Computed values

Crystal	Space group	Method	Phonon-limited mean free path of electrons at 300 K [nm]	Phonon-limited resistivity at 300 K [μΩ cm]
cubic GdZn2	Fd-3m	phonons alone in PBEsol, with the spins held in order, at 300 K	4.0	52.32